Calculated properties

Compound	Space group	Functional	Unit cell volume (Z = 2) [Å³]
Zn2V3O8	P63mc	HSE06	274.8